DFT results

| Formula | Space group | Case | Functional | Remark | Surface energy [J m-2] |
|---|---|---|---|---|---|
| Pb₄SnSSe₄ | No. 87 | (100) surface, 19.1 Å thick | PET-OMat-S (machine-learned potential) | - | 0.21 |
| Cs₂₄SrPr₇O₂₄ | No. 8 | (31-2) surface | r²SCAN | - | 0.23 |
| Ti₃BO | No. 62 | (010) surface | PBEsol | - | 2.45 |
| Cu3Si | P63/mmc | (10-10) surface | r²SCAN | - | 1.14 |
| full-Heusler TiMn2Ge | Fm-3m | (110) surface, 8.2 Å film | r²SCAN | doubtful: it includes the strain energy of another functional's geometry | 1.46 |
| NiGe2 | Fm-3m | (331) surface, no spin | r²SCAN | - | 0.92 |
| Rb3Cu2O5 | Cmcm | (021) surface | r2SCAN+U | - | 0.24 |
| LiCuPo | No. 216 | (331) surface | r²SCAN | - | 0.51 |
| ZrMoGe | No. 62 | (210) surface, Ge-terminated, with Zr beneath | r²SCAN | - | 1.94 |
| Ti₂AlGe₃ | No. 38 | (001) surface | r²SCAN | - | 1.16 |
| LiRh2Sb | Fm-3m | (110) surface | r²SCAN | - | 1.21 |
| ZrW4Mo5 | P4/mmm | (101) surface, 6.2 Å film | MACE-MPA-0 (machine-learned potential) | - | 3.29 |
| Sr2CuGa7 | P-4m2 | (112) surface | r²SCAN | - | 0.80 |
| Ti3Fe4Ga | P4/mmm | (110) surface, 8.2 Å film | PBEsol | - | 2.58 |
| NiRu7B16 | Imm2 | (110) surface, no spin | r²SCAN | - | 1.95 |
| Fe₃As | No. 194 | (21-30) surface | r²SCAN | - | 1.24 |
| PuCoAl | No. 38 | (011) surface, Pu-terminated, with Co, Al and PuCoAl beneath | r²SCAN | - | 1.54 |
| Pb₂HgS₃ | No. 12 | (001) surface, 12.0 Å thick | LAK | doubtful: it includes the strain energy of another functional's geometry | 0.18 |
| Cu3Au-type Mn₃Ge | - | (111) surface | r²SCAN | - | 1.33 |
| ScMnAsO | No. 129 | (100) surface, ScMnAsO-terminated, with ScMnAsO beneath | r²SCAN | - | 1.10 |
| Pd5GeSb | P4/mmm | (001) surface | r²SCAN | - | 1.27 |
| Li₄BaPd₂ | No. 136 | (111) surface | r²SCAN | - | 0.64 |
| wurtzite-derived magnesium germanium nitride | - | (100) surface | PBEsol | - | 1.75 |
| CuAu₂TaTe₄ | No. 144 | (10-11) surface | r²SCAN | - | 0.33 |